{"formula": "fluorite-type Al₂Au", "case": "(100) surface plane, terminated by half a layer of Au over 2 Al", "xc": "DFT (r2SCAN)", "surface energy σ [J/m^2]": 1.58}
{"formula": "monoclinic Sn₇Ga₁₅ScNiO₄₀", "sg": "Pm", "case": "(010) surface plane, no spin", "xc": "DFT (r2SCAN)", "remark": "may be polar", "surface energy σ [J/m^2]": 1.16}
{"formula": "tetragonal AlGaZnGeN₄", "sg": "I-4", "case": "(112) surface plane", "xc": "DFT (r2SCAN)", "remark": "may be polar", "surface energy σ [J/m^2]": 2.68}
{"formula": "cubic AlBe₄Cu", "sg": "F-43m", "case": "(110) surface plane", "xc": "DFT (r2SCAN)", "surface energy σ [J/m^2]": 1.76}
{"formula": "rhombohedral Bi₃K₄SbO₁₂", "sg": "R3", "case": "(0001) surface plane", "xc": "DFT (r2SCAN)", "surface energy σ [J/m^2]": 0.25}
{"formula": "monoclinic Au₅Pd₂", "sg": "C2/c", "case": "(31-2) surface plane", "xc": "DFT (r2SCAN)", "remark": "perhaps lowered by a distortion", "surface energy σ [J/m^2]": 1.01}
{"formula": "monoclinic Zn₂₃AgO₂₄", "sg": "C2/m", "case": "(20-1) surface plane", "xc": "DFT (r2SCAN)", "surface energy σ [J/m^2]": 0.89}
{"formula": "tetragonal Ga₂MnSe₄", "sg": "P-42m", "case": "(001) surface plane, terminated by half a layer of Mn over 2 Se", "xc": "r²SCAN+rVV10", "surface energy σ [J/m^2]": 0.54}
{"formula": "monoclinic TiUBaO₆", "sg": "P2₁/c", "case": "(001) surface plane, terminated by O over TiO", "xc": "DFT (r2SCAN)", "surface energy σ [J/m^2]": 0.91}
{"formula": "K3Zr(SO4)F5·H2O", "sg": "P21/c", "case": "(021) surface, ending in H (out of K2FH) over O (out of OF), K, H, F (out of OF), OF, KOF, OF, K2F (out of K2FH) and S", "xc": "DFT (r2SCAN)", "surface energy σ [J/m^2]": 0.24}
{"formula": "trigonal Al₂Ca₂₇Sr₁₃P₂₈", "sg": "P3", "case": "(10-11) surface plane", "xc": "DFT (r2SCAN)", "remark": "perhaps lowered by a distortion", "surface energy σ [J/m^2]": 0.72}
{"formula": "MnRh2O4", "sg": "Fd-3m", "case": "(100) surface", "xc": "DFT (r2SCAN)", "surface energy σ [J/m^2]": 1.66}
{"formula": "orthorhombic CoFeB", "sg": "Ima2", "case": "(011) surface plane", "xc": "DFT (r2SCAN)", "surface energy σ [J/m^2]": 2.87}
{"formula": "rhombohedral Al₃CuO₆", "sg": "R-3", "case": "(0001) surface plane", "xc": "r²SCAN+U", "surface energy σ [J/m^2]": 1.44}
{"formula": "tetragonal EuHBr", "sg": "P4/nmm", "case": "(100) surface plane, 8.1 Å film", "xc": "DFT-PBEsol", "surface energy σ [J/m^2]": 0.58}
{"formula": "Ir₂Bi₂O₇ pyrochlore", "case": "(331) surface plane", "xc": "DFT (r2SCAN)", "surface energy σ [J/m^2]": 1.17}
{"formula": "orthorhombic UMnO₄", "sg": "Imma", "case": "(001) surface plane", "xc": "r²SCAN+U", "surface energy σ [J/m^2]": 0.51}
{"formula": "triclinic Tl₂Te₃O₇", "sg": "P-1", "case": "(01-2) surface plane", "xc": "DFT (r2SCAN)", "surface energy σ [J/m^2]": 0.15}
{"formula": "tetragonal Zr₂N", "sg": "I4₁/amd", "case": "(001) surface plane, 11.9 Å film", "xc": "DFT (r2SCAN)", "surface energy σ [J/m^2]": 1.82}
{"formula": "Ba6NO3F2", "sg": "C2/m", "case": "(010) surface, 5.9 Å film", "xc": "vdW-DF-C09", "remark": "doubtful: it includes the strain energy of another functional's geometry", "surface energy σ [J/m^2]": 0.85}
{"formula": "orthorhombic AlNb₆Ta", "sg": "Pmm2", "case": "(011) surface plane", "xc": "DFT (r2SCAN)", "surface energy σ [J/m^2]": 2.55}
{"formula": "cubic FeMo₃", "sg": "Pm-3n", "case": "(221) surface plane", "xc": "DFT-PBEsol", "surface energy σ [J/m^2]": 3.30}
{"formula": "orthorhombic Ce₂Te₃", "sg": "Pnma", "case": "(100) surface plane", "xc": "DFT (r2SCAN)", "surface energy σ [J/m^2]": 0.46}
{"formula": "rock-salt PbSe", "sg": "Fm-3m", "case": "(110) surface", "xc": "DFT (r2SCAN)", "surface energy σ [J/m^2]": 0.31}
{"formula": "Sc3SiTe2", "sg": "C2/m", "case": "(131) surface", "xc": "DFT (r2SCAN)", "surface energy σ [J/m^2]": 0.57}
{"formula": "hexagonal AgF", "sg": "P6₃/mmc", "case": "(10-10) surface plane, 5.3 Å film", "xc": "DFT (r2SCAN)", "remark": "doubtful: the cell's symmetry or starting geometry may have kept it from a lower structure", "surface energy σ [J/m^2]": 0.42}
{"formula": "PrNiBi", "sg": "F-43m", "case": "(110) surface, no spin", "xc": "r²SCAN+rVV10", "surface energy σ [J/m^2]": 1.28}
{"formula": "monoclinic AgNiC₂O₆", "sg": "C2/c", "case": "(11-1) surface plane, terminated by O over O and Ag", "xc": "r²SCAN+U", "surface energy σ [J/m^2]": 0.47}
{"formula": "Ti7Ta5C9", "sg": "Cm", "case": "(20-3) surface", "xc": "DFT (r2SCAN)", "surface energy σ [J/m^2]": 2.19}
{"formula": "monoclinic GaBaLiP₂", "sg": "C2/m", "case": "(001) surface plane, 8.3 Å film", "xc": "vdW-DF-C09", "remark": "doubtful: it includes the strain energy of another functional's geometry", "surface energy σ [J/m^2]": 0.72}
{"formula": "tetragonal AgNiLaSi₂", "sg": "P4/nmm", "case": "(100) surface plane, 8.3 Å film", "xc": "vdW-DF3-opt1", "remark": "doubtful: it includes the strain energy of another functional's geometry", "surface energy σ [J/m^2]": 1.61}
{"formula": "orthorhombic Pd₂YGe", "sg": "Pnma", "case": "(100) surface plane, terminated by Y over Ge", "xc": "DFT (r2SCAN)", "surface energy σ [J/m^2]": 1.44}